DFT results

formula & symmetry & method & remark & result \\
\hline
triclinic Al2MgTeSe3 & P1, no. 1 & r2SCAN+rVV10 and r2SCAN & signs depend on the cell's orientation & piezoelectric strain coefficient (d21) -0.3 pC/N; piezoelectric strain coefficient (d22) 0.3 pC/N; piezoelectric strain coefficient (d23) 0.1 pC/N; piezoelectric strain coefficient (d24) 1.0 pC/N; piezoelectric strain coefficient (d25) 4.7 pC/N; piezoelectric strain coefficient (d26) -0.6 pC/N \\
BaZn3ScGaO7 & P63mc & r2SCAN & signs depend on the cell's orientation & piezoelectric strain coefficient (d15) -23.0 pC/N; piezoelectric strain coefficient (d31) -4.0 pC/N; piezoelectric strain coefficient (d33) 6.6 pC/N \\
rhombohedral Cd4TeSe3 & R3m, no. 160 & r2SCAN+rVV10 and r2SCAN & signs depend on the cell's orientation & piezoelectric strain coefficient (d15) -4.7 pC/N; piezoelectric strain coefficient (d22) 3.2 pC/N; piezoelectric strain coefficient (d31) -2.3 pC/N; piezoelectric strain coefficient (d33) 5.2 pC/N \\
monoclinic W2BaTeO9 & P21, no. 4 & r2SCAN & signs depend on the cell's orientation & piezoelectric strain coefficient (d14) 10.8 pC/N; piezoelectric strain coefficient (d16) 14.9 pC/N; piezoelectric strain coefficient (d21) 2.0 pC/N; piezoelectric strain coefficient (d22) 5.3 pC/N; piezoelectric strain coefficient (d23) -1.4 pC/N; piezoelectric strain coefficient (d25) 6.3 pC/N \\
triclinic InCrBF6 & P1, no. 1 & r2SCAN+U and HSE06 & signs depend on the cell's orientation & piezoelectric strain coefficient (d21) 1.9 pC/N; piezoelectric strain coefficient (d22) 5.3 pC/N; piezoelectric strain coefficient (d23) -13.2 pC/N; piezoelectric strain coefficient (d24) -5.2 pC/N; piezoelectric strain coefficient (d25) 7.8 pC/N; piezoelectric strain coefficient (d26) -16.7 pC/N \\
orthorhombic Ba4CaCu2O9C & Amm2, no. 38 & r2SCAN & signs depend on the cell's orientation & piezoelectric strain coefficient (d15) 0.2 pC/N; piezoelectric strain coefficient (d24) -0.2 pC/N; piezoelectric strain coefficient (d31) 0.5 pC/N; piezoelectric strain coefficient (d32) 0.6 pC/N; piezoelectric strain coefficient (d33) 0.8 pC/N \\
CrTiO3 & P1 & r2SCAN+U and HSE06 & signs depend on the cell's orientation & piezoelectric strain coefficient (d31) 0.2 pC/N; piezoelectric strain coefficient (d32) -0.8 pC/N; piezoelectric strain coefficient (d33) 0.8 pC/N; piezoelectric strain coefficient (d34) -0.4 pC/N; piezoelectric strain coefficient (d35) -2.0 pC/N; piezoelectric strain coefficient (d36) -1.4 pC/N \\
BaSbAsO6 & P312 & r2SCAN & signs depend on the cell's orientation & piezoelectric strain coefficient (d14) -4.2 pC/N; piezoelectric strain coefficient (d22) 2.5 pC/N \\
tetragonal WInYO6 & P42nm, no. 102 & r2SCAN & signs depend on the cell's orientation & piezoelectric strain coefficient (d15) 5.1 pC/N; piezoelectric strain coefficient (d31) 1.6 pC/N; piezoelectric strain coefficient (d33) -1.1 pC/N \\
monoclinic AgYTeSe & P21, no. 4 & r2SCAN+rVV10 and r2SCAN & signs depend on the cell's orientation & piezoelectric strain coefficient (d14) 12.0 pC/N; piezoelectric strain coefficient (d16) -1.2 pC/N; piezoelectric strain coefficient (d21) -2.6 pC/N; piezoelectric strain coefficient (d22) -1.7 pC/N; piezoelectric strain coefficient (d23) 5.2 pC/N; piezoelectric strain coefficient (d25) 0.9 pC/N \\
monoclinic Rh3CuCa2O8 & Cm, no. 8 & PBEsol+U & signs depend on the cell's orientation & piezoelectric strain coefficient (d11) 9.2 pC/N; piezoelectric strain coefficient (d12) -2.2 pC/N; piezoelectric strain coefficient (d13) 1.1 pC/N; piezoelectric strain coefficient (d15) 69.1 pC/N; piezoelectric strain coefficient (d24) 18.6 pC/N; piezoelectric strain coefficient (d26) 7.2 pC/N \\
monoclinic ZnSiAsP & Cc, no. 9 & r2SCAN & signs depend on the cell's orientation & piezoelectric strain coefficient (d11) -0.6 pC/N; piezoelectric strain coefficient (d12) 0.0 pC/N; piezoelectric strain coefficient (d13) 0.2 pC/N; piezoelectric strain coefficient (d15) 0.5 pC/N; piezoelectric strain coefficient (d24) -0.5 pC/N; piezoelectric strain coefficient (d26) 0.3 pC/N \\
ZnGa2Se3S & P1 & r2SCAN & signs depend on the cell's orientation & piezoelectric strain coefficient (d21) -0.4 pC/N; piezoelectric strain coefficient (d22) 0.5 pC/N; piezoelectric strain coefficient (d23) -0.1 pC/N; piezoelectric strain coefficient (d24) 0.1 pC/N; piezoelectric strain coefficient (d25) -1.5 pC/N; piezoelectric strain coefficient (d26) -0.3 pC/N \\
Cd5(BO3)3Cl & Cm & r2SCAN & signs depend on the cell's orientation & piezoelectric strain coefficient (d31) 6.7 pC/N; piezoelectric strain coefficient (d32) 16.3 pC/N; piezoelectric strain coefficient (d33) -15.8 pC/N; piezoelectric strain coefficient (d35) -12.3 pC/N \\